First-principles data

Within PET-MAD-S 1.6 (machine-learned potential), Sc3ZnC (Cmcm, No. 63) is found to have a unit cell volume (20 atoms) of 357.4 Å³.
Within r²SCAN+rVV10, Pd20Te7 (R-3, No. 148) is found to have a unit cell volume (hexagonal axes, Z = 3) of 1373 Å³.
Sr12GeAs3N4 (Im-3) was studied in r2SCAN, where its unit cell volume equals 1062 Å³ and its number of formula units Z equals 2.
Ba6In2Bi (Immm, No. 71) was studied in r2SCAN, where its unit cell volume equals 1707 Å³ and its number of formula units Z equals 4.
Ta3Ti2CN4 (P-6m2, No. 187) was studied in r2SCAN, where its unit cell volume (10 atoms) equals 105.8 Å³.
Within PBE+D3(BJ), Al4N3P (P3m1, No. 156) (remark: doubtful: the cell may not be fully relaxed) is found to have a unit cell volume (Z = 2) of 275.8 Å³.
Within r²SCAN+rVV10, TaWSeS3 (Pm) is found to have a unit cell volume (6 atoms) of 116.5 Å³.
Within LDA, TiCo3Al2 (P4/mmm, No. 123) is found to have a unit cell volume of 68.72 Å³ and a number of atoms in the cell of 6.
Within r²SCAN+rVV10, antiperovskite Sc3SnC is found to have a unit cell volume (5 atoms) of 91.80 Å³.
RuGe2 (C2/m) was studied in PET-MAD-S 1.6 (machine-learned potential), where its unit cell volume equals 186.3 Å³, its number of atoms in the cell equals 12 and its volume per atom equals 15.53 Å³.
Na2CdH4 (Fddd, No. 70) was studied in PBE, where its unit cell volume (56 atoms) equals 827.1 Å³.
K2Ba2SbBi (P4mm, No. 99) was studied in LDA, where its unit cell volume equals 272.2 Å³ and its number of formula units Z equals 1.
Within r²SCAN+rVV10, BeB2C4N2 (P-3m1) is found to have a unit cell volume (Z = 1) of 52.65 Å³.
Within r2SCAN, Ga3AlN4 (P-4m2, No. 115) is found to have a unit cell volume of 89.04 Å³ and a number of formula units Z of 1.
C22Br14 (C2/m) was studied in HSE06+D3, where its unit cell volume (Z = 2) equals 1551 Å³.
La2Pt2Si3Ge (Amm2, No. 38) was studied in PET-MAD-S 1.6 (machine-learned potential), where its unit cell volume (16 atoms) equals 320.2 Å³.
Within LDA, PdO8ICl (R3, No. 146) is found to have a unit cell volume (hexagonal axes) of 439.6 Å³ and a number of formula units Z of 3.
Within r²SCAN+rVV10, CaMgC (P4/nmm) is found to have a unit cell volume (Z = 2) of 93.00 Å³.
Within r²SCAN+rVV10, GaSCl (P3m1, No. 156) is found to have a unit cell volume (Z = 1) of 69.96 Å³.
Within PBEsol, Ta3Nb3In2 (I4mm, No. 107) is found to have a unit cell volume of 293.6 Å³ and a number of formula units Z of 2.
Ta6SnAu (Pm-3, No. 200) was studied in PET-MAD-S 1.6 (machine-learned potential), where its unit cell volume (8 atoms) equals 143.7 Å³.
NaCl-type technetium mononitride was studied in PBE, where its unit cell volume equals 79.49 Å³, its number of atoms in the cell equals 8 and its volume per atom equals 9.937 Å³.
Zn4STe3 (P3m1) was studied in LDA, where its unit cell volume (8 atoms) equals 201.0 Å³.
Within r2SCAN, Hg2MgO3 (Cmc21, No. 36) is found to have a unit cell volume of 372.4 Å³, a number of atoms in the cell of 24 and a volume per atom of 15.52 Å³.